First-principles data

MgCuSn [F-43m] by DFT-r2SCAN => DOS at the Fermi level (SOC included) 0.33 per eV per atom
NpAsSe [#11] by DFT-r2SCAN => DOS at the Fermi level (SOC included) 0.07 per eV per atom
Yb2MgReO6 [P21/c] by DFT-r2SCAN => DOS at the Fermi level (SOC included) 0.68 per eV per atom
Ti3Te3S [P21/m] by DFT-r2SCAN => DOS at the Fermi level (SOC included) 0.44 per eV per atom
Sb₃As [#166] by r2SCAN+rVV10 => DOS at the Fermi level (SOC included) 0.34 per eV per atom
Cu₂Ag₂Au₃Zn₄ [#164] by DFT-r2SCAN => DOS at the Fermi level (SOC included) 0.28 per eV per atom
BaMg₂PtGe [#107] by DFT-r2SCAN => DOS at the Fermi level (SOC included) 0.40 per eV per atom
Ba₈PdAu₂Zn [#10] by DFT-r2SCAN => DOS at the Fermi level (SOC included) 0.74 per eV per atom
MgHf₈ [#139] by DFT-r2SCAN => DOS at the Fermi level (SOC included) 0.78 per eV per atom, SOC-corrected cohesive energy 5.47 eV atom⁻¹
Mg₄Rh₂Bi₅ [#10] by DFT-r2SCAN => DOS at the Fermi level (SOC included) 0.37 per eV per atom
Ag2CuSnSe3S [Cm] by r2SCAN+rVV10 => DOS at the Fermi level (SOC included) 0.57 per eV per atom
Mg2Pd5Bi [I4/mmm] by DFT-r2SCAN => DOS at the Fermi level (SOC included) 0.34 per eV per atom
Ba3Ag2Sn2 [C2/m] by DFT-r2SCAN => DOS at the Fermi level (SOC included) 0.57 per eV per atom
ZrAuZn [#187] by DFT-r2SCAN => DOS at the Fermi level (SOC included) 0.52 per eV per atom
CaSnAs [#129] by r2SCAN+rVV10 => DOS at the Fermi level (SOC included) 0.24 per eV per atom
BaPtOsO₆ [#149] by DFT-r2SCAN => DOS at the Fermi level (SOC included) 0.19 per eV per atom